We ran vdW-DF-cx on EuB6 (Pm-3m, No. 221) and found that its net magnetic moment is 6.82 μB/formula unit.
We ran HSE06 on La4Co3NiO10 (P-1) (remark: another spin order may be lower) and found that its net magnetic moment is 7.00 μB/formula unit.
When Hg2(HF2)F·2H2O (Cmmm, No. 65) is calculated with r2SCAN+D4, the net magnetic moment is 0.00 μB/formula unit.
When SnPdCuS4 (Imma, No. 74) is calculated with r2SCAN, the net magnetic moment is 0.00 μB/formula unit.
We ran LDA on CoLi2Sr2O2S2 (I4/mmm, No. 139) (remark: another spin order may be lower) and found that its net magnetic moment is 1.84 μB/formula unit.
We ran rev-vdW-DF2 on HgBrCl (Pnma, No. 62) and found that its net magnetic moment is 0.00 μB/formula unit.
We ran r2SCAN+U on PuCs2Br6 (Fm-3m, No. 225) and found that its net magnetic moment is 0.00 μB/formula unit.
We ran r2SCAN on PbMgTeO6 (P42nm) and found that its net magnetic moment is 0.00 μB/formula unit.
We ran PBE on GaPtPdSc (F-43m, No. 216) and found that its net magnetic moment is 0.00 μB/formula unit.
When spinel In2ZnO4 (Fd-3m, No. 227) is calculated with r2SCAN, the net magnetic moment is 0.00 μB/formula unit.
When Sr2Mn3As2O2 (I4/mmm) is calculated with r2SCAN+rVV10, the net magnetic moment is 0.00 μB/formula unit.
When alpha-MoNiO4 is calculated with B3PW91, the net magnetic moment is 2.00 μB/formula unit.
When MoZrN (P4/nmm, No. 129) is calculated with r2SCAN+rVV10, the net magnetic moment is 0.00 μB/formula unit.
We ran r2SCAN on Mo2Ti3 (R-3m, No. 166) and found that its net magnetic moment is 0.00 μB/formula unit.
We ran HSE06 on FeRu5Si4 (P4/mmm) (remark: not the ground state) and found that its net magnetic moment is 4.53 μB/formula unit.
We ran r2SCAN+rVV10 on BiO(HCO3) (P21/c, No. 14) and found that its net magnetic moment is 0.00 μB/formula unit.
We ran HSE12 on Pu2SOF2 (I222, No. 23) (remark: another spin order may be lower) and found that its net magnetic moment is 10.00 μB/formula unit.
When PrAg2Si2 (I4/mmm) is calculated with PBE (remark: other calculations of this phase find no net moment), the net magnetic moment is 2.24 μB/formula unit.
We ran r2SCAN on Ti2GaAl (P4/mmm) and found that its net magnetic moment is 0.00 μB/formula unit.
When PdSrP (P213, No. 198) is calculated with r2SCAN, the net magnetic moment is 0.00 μB/formula unit.
We ran r2SCAN on ZrF2 (P-1) and found that its net magnetic moment is 0.00 μB/formula unit.
We ran HSE06 on CoFI (P21/m, No. 11) (remark: another spin order may be lower) and found that its net magnetic moment is 3.0 μB/formula unit.
When CrFeAl2Ge2 (P-4m2) is calculated with PBEsol (remark: another spin order may be lower), the net magnetic moment is 2.83 μB/formula unit.
We ran r2SCAN on Pb2Rh3Li (P6/mmm, No. 191) and found that its net magnetic moment is 0.00 μB/formula unit.
When Al4CrHf (Pmma, No. 51) is calculated with r2SCAN, the net magnetic moment is 0.00 μB/formula unit.
When KCuThS3 (Cmcm) is calculated with r2SCAN+rVV10, the net magnetic moment is 0.00 μB/formula unit.
We ran revPBE on NbZr2TiO8 (Pmmm, No. 47) (remark: another spin order may be lower) and found that its net magnetic moment is 0.62 μB/formula unit.
When PtCrMo2N (P4/mmm, No. 123) is calculated with AM05+SOC, the net magnetic moment is 0.39 μB/formula unit.
We ran r2SCAN+rVV10 on K3Li2Be6F17 (R-3) and found that its net magnetic moment is 0.00 μB/formula unit.
We ran r2SCAN+U on NiBiO3 (P-1, No. 2) and found that its net magnetic moment is 0.00 μB/formula unit.
When Co2Rh (C2/m, No. 12) is calculated with rSCAN, the net magnetic moment is 4.67 μB/formula unit.
We ran r2SCAN+rVV10 on rocksalt TlI and found that its net magnetic moment is 0.00 μB/formula unit.